Computed values

Formula	Symmetry	Functional	Remark	Net moment [μB/formula unit]
Y2Pd2In	Cmmm	DFT-r2SCAN	-	0.00
BaCo2P4	I4/mmm	DFT-r2SCAN	-	0.00
NbNi4	R-3m	DFT (LDA)	another spin order may be lower	1.66
CsCuAlF6	C2	v2-sregTM	another spin order may be lower	1.00
NaSc7Zr2N10	R3m	DFT (LDA)	-	0.00
GdCuO2	R-3m	r2SCAN+U	-	0.00
TiP (titanium phosphide)	P63/mmc	LDA (VWN)	-	0.00
Ba2RhH2	I4/mmm	r2SCAN+rVV10	the magnetic order is undecided	0.8
SnTaS3	Pma2	DFT-r2SCAN	-	0.12
tetrataenite (NiFe)	-	LDA+SOC	-	3.16
zavaritskite (bismuth oxyfluoride)	P4/nmm	r2SCAN+D4	-	0.00
BaAg2GeS4	I222	r2SCAN+rVV10	-	0.00
Na2MoTe4O12	C2/c	DFT-r2SCAN	-	0.00
La16IrSi11	P-4	DFT-r2SCAN	-	0.00
RbGdO2	R-3m	DFT-PBE	-	0.00
CsK2CrF6	Fm-3m	DFT-r2SCAN	another spin order may be lower	3.0
SrCa3V2O8	Amm2	DFT-PBEsol	another spin order may be lower	1.52
SrTeO4 (strontium tellurate)	Pbcn	DFT-HSE06	-	0.00
YZn15V16O48	P1	r2SCAN+U	the magnetic order is undecided	17.00
ScTiN2	Fd-3m	DFT-r2SCAN	-	0.00
ZrZn2Ge2	P-3m1	r2SCAN+rVV10	-	0.00
Th3InN	Pm-3m	DFT-r2SCAN	-	0.00
CoZnGe2	P42/mnm	DFT-r2SCAN	-	1.0
MoSiO2(PO4)	C2/c	r2SCAN+U+rVV10	-	0.00
SrGe3As2O12	P-3	DFT-HSE06	-	0.00
KSc(SO4)2	C2/m	DFT-r2SCAN	-	0.00
Ag3PdGaO4	P31m	DFT-r2SCAN	the magnetic order is undecided	0.32
Ag16Al15SbTe8Se24	P1	HSEsol	-	0.00
Rb2LiEuCl6	Fm-3m	DFT-r2SCAN	the magnetic order is undecided	6.0
TiAg3	Pm-3m	DFT-PBEsol	another spin order may be lower	2.07
Pb3S2Cl2	C2/m	optB86b-vdW	-	0.00
ErSF	P4/nmm	DFT-r2SCAN	not the ground state	3.00